At the r2SCAN level, the dilute limit of Pt doping in Ti4GeSi3 (#11) shows a heat of solution of Pt of -0.08 eV, a heat of solution of Pt at saturation of 1.54 eV and a change of volume by one atom of Pt of 4.7 Å³.